| Formula | Symmetry | Functional | Result |
|---|---|---|---|
| S4TiV | P-3m1, no. 164 | PBE+D3(BJ) | cell volume (12 atoms) 203.3 Å³ |
| Mo3Nb | P4/mmm, no. 123 | r2SCAN | cell volume (Z = 1) 64.63 Å³ |
| MnNiGe | Cmcm | PBEsol | cell volume (12 atoms) 143.6 Å³ |
| Ni3PdPt4 | P4mm, no. 99 | PET-OMat-S (machine-learned potential) | cell volume 111.0 Å³; number of formula units Z 1 |
| Hf3NTi | Pm-3m, no. 221 | PBEsol | cell volume 85.39 Å³; number of formula units Z 1 |
| cubic ReO3 | Pm-3m | r2SCAN | cell volume (Z = 1) 52.60 Å³; volume per atom 13.15 Å³ |
| Cr3Ta2 | I4/mmm, no. 139 | PBEsol | cell volume 137.4 Å³; number of formula units Z 2; volume per atom 13.74 Å³ |
| CuHfSe3Tl | Cmcm, no. 63 | PBE | cell volume 586.3 Å³; number of atoms in the cell 24 |
| AlInP2 | Pmn2_1, no. 31 | PBEsol | cell volume (8 atoms) 181.9 Å³ |
| Ni2In-type strontium fluoride | P6_3/mmc, no. 194 | PET-OMat-S (machine-learned potential) | cell volume 88.84 Å³; number of formula units Z 2 |
| Ag2CaSSe3Si | Cm, no. 8 | PBEsol | cell volume (16 atoms) 389.8 Å³ |
| GaPt2Sb | Pmn2_1, no. 31 | r²SCAN+rVV10 | cell volume (8 atoms) 142.2 Å³ |
| Al3Fe2Ga | Fd-3m, no. 227 | r2SCAN | cell volume 1271 Å³; number of formula units Z 16 |
| CdCl6Cs2Sr | Fm-3m, no. 225 | r2SCAN | cell volume (Z = 4) 1299 Å³ |
| Y2SiSe | P4/mmm | HSE06 | cell volume (4 atoms) 97.18 Å³ |
| AgCuS6 | C2/m, no. 12 | r²SCAN+rVV10 | cell volume 334.7 Å³; number of formula units Z 2 |